Calculated properties

Hf2TiNi3 in Pmmn | r²SCAN | quadrupole coupling size (Ti): 12.9 MHz | highest NQR line (Ti): 2.68 MHz
Hf2NbGe2 in P4/mbm, on the lattice of Ti2NbGe2 | HLE17 | density of states within about 0.2 eV of the Fermi level: 0.450 states/eV per atom
(311) half-Heusler ErPtSb surface, outermost layer half a plane of Er, subsurface Sb | r²SCAN | work function: 3.2 eV
TiP-type MoC | r2SCAN+D4 | elastic constant C33: 501 GPa | elastic constant C44: 157 GPa | elastic constant C66: 191 GPa
CaCuGe2 in Cmcm | r²SCAN | quadrupole coupling size (Cu): 12.1 MHz | highest NQR line (Cu): 6.19 MHz
RbCaCdBr5 in C2/c | r2SCAN+rVV10 | field gradient Vzz (Rb): 3.75 ×10²¹ V/m² | field gradient's asymmetry (Rb): 0.18 | quadrupole coupling size (Rb): 12.1 MHz | highest NQR line (Rb): 6.08 MHz | field gradient Vzz (Ca): -2.34 ×10²¹ V/m² | field gradient's asymmetry (Ca): 0.17
Ta2BS2 in R-3m, No. 166 | PBEsol | theoretical band gap: 0.0 eV
half-Heusler LaPdBi | PET-OMAD-S (machine-learned potential) | volume: 27 Å³ per atom
WPt2Au in P4/mmm, No. 123 | r²SCAN | interband ε2 (0.5 eV): 88 | interband ε2 (0.75 eV): 56 | interband ε2 (1 eV): 46 | interband ε2 (1.25 eV): 31 | interband ε2 (1.5 eV): 28 | interband ε2 (2 eV): 25
HgP2 in R3m, No. 160, negative charge carriers (e⁻) | r2SCAN + spin-orbit coupling (remark: The undoped crystal's own electrons and holes change the coefficient by 10 μV/K or more up to 10¹⁸ per cm³ at 600 K and up to 10¹⁹ at 900 K, and the second set's often at heavier doping and lower temperature too. Those values hang on the gap, and on giving electrons and holes the same relaxation time. r2SCAN usually makes a gap too narrow. HSE06 gives these bands a gap of 0.66 eV) | highest power factor over relaxation time (with a coefficient of at least 100 microvolt per K, 300 K): 26 ×10¹⁰ W/(m K² s)
a-B0.7La0.3O1.09N0.27/GaN | r²SCAN (remark: a learned potential made the glass) | insulator density: 3.674 g/cm³ | insulator's optical permittivity: 3.085
Sc5AlN6 in P-3m1, No. 164, neutral O interstitial, 48-atom cell | DSH | theoretical widest gap near the Fermi level: 1.331 eV | theoretical gap between filled and empty levels: 1.331 eV